First-principles data

| Crystal | Symmetry | Functional | Result |
|---|---|---|---|
| α-O₇V₂Zn₂ | #15 | r²SCAN | electron polaron level below the CBM 0.88 eV; energy gain on self-trapping of an excess electron 0.33 eV; depth of the small electron polaron state localised on vanadium 0.88 eV |
| Rb2TeO3 | C2/m | r²SCAN | electron polaron level below the CBM 1.71 eV; energy gain on self-trapping of an excess electron 0.62 eV; depth of the small electron polaron state localised on tellurium 1.71 eV |
| Ti2GeO6 | P42/mnm | r²SCAN | electron polaron level below the CBM 0.64 eV; energy gain on self-trapping of an excess electron 0.06 eV |